| Compound | Space group | Theory | Remark | Magnetic moment per formula unit [μB] |
|---|---|---|---|---|
| O8 Pb1 Pt6 | Pm3̄, no. 200 | r²SCAN | - | 0.00 |
| Br2 Cl4 K2 Mn1 | I4/mmm, no. 139 | HSE | another spin order may be lower | 3.00 |
| InSn4Sb7 | P-3m1 | r2SCAN+rVV10 | - | 0.00 |
| SrFe2O6 | P-31m | GGA-PBEsol | not the ground state | 6.00 |